DFT results

Cu2YSr2TlO7 [P4/mmm, tetragonal] / r2SCAN+U / energy of formation: -2.17 eV/atom
RhLa3Si2 [Pnma, orthorhombic] / r²SCAN / energy of formation: -0.85 eV/atom
W4C3 [Cmmm, orthorhombic] / r²SCAN / energy of formation: 0.05 eV/atom
RuY3Se2 [Immm, orthorhombic] / r²SCAN / energy of formation: -1.39 eV/atom
Ir4In3Sn3 [P2/m] / rMS-RPBEl / energy of formation: -0.17 eV/atom
Zn2LuSbSO5 [P1, triclinic] / GGA-PBEsol / energy of formation: -1.77 eV/atom
MnYNa2Se4 [P2/m, monoclinic] / r²SCAN / energy of formation: -1.46 eV/atom
VScNaF6 [P42nm, tetragonal] / r2SCAN+U / energy of formation: -3.58 eV/atom